First-principles data

With HSE06 hybrid DFT, we obtain for cubic barium metastannate a net magnetic moment μ of 0.00 μ_B/atom. Calculations on Y3AuN [Pm-3m] with r2SCAN meta-GGA yield a net magnetic moment μ of 0.20 μ_B/atom. Calculations on SrZnCo2F8 (strontium zinc cobalt fluoride) [P2/m] with r²SCAN+U yield a net magnetic moment μ of 0.00 μ_B/atom. Calculations on CaCr2O5 (calcium chromium oxide) [P21/m] (same cell size and shape as SrCr2O5) with r2SCAN meta-GGA yield a net magnetic moment μ of 0.00 μ_B/atom. With r²SCAN+rVV10, we obtain for NaC6O2Br4 [P21/c] a net magnetic moment μ of 0.00 μ_B/atom. Calculations on Ce2(CN2)NCl [Cmmm] with r2SCAN meta-GGA yield a net magnetic moment μ of 0.29 μ_B/atom. With r2SCAN meta-GGA, we obtain for NiNb2N4 (nickel niobium nitride) [Pmc21] a net magnetic moment μ of 0.00 μ_B/atom. Calculations on GdScO3 [Pnma] (-1% uniaxial strain along [001]) with HSE06 hybrid DFT yield a net magnetic moment μ of 1.40 μ_B/atom. With r2SCAN meta-GGA, we obtain for Hf4CoSi (hafnium cobalt silicide) [I422] a net magnetic moment μ of 0.00 μ_B/atom. Calculations on CoRh [Pnma] with DFT (PBEsol) yield a net magnetic moment μ of 0.99 μ_B/atom. Calculations on Fe(SeO4)F [P-1] with r²SCAN+U yield a net magnetic moment μ of 0.00 μ_B/atom. Calculations on Fe2Co [P-3m1] with r2SCAN meta-GGA yield a net magnetic moment μ of 2.40 μ_B/atom. With r²SCAN+rVV10, we obtain for MgB36N36 [P-3m1] a net magnetic moment μ of 0.00 μ_B/atom. With rev-vdW-DF2, we obtain for VMo2Se4Te2 [P3m1] a net magnetic moment μ of 0.09 μ_B/atom. With r2SCAN meta-GGA, we obtain for PtAu intermetallic [P-6m2] a net magnetic moment μ of 0.00 μ_B/atom. With r²SCAN+rVV10, we obtain for K3LaCe2S6 [C2/m] a net magnetic moment μ of 0.17 μ_B/atom.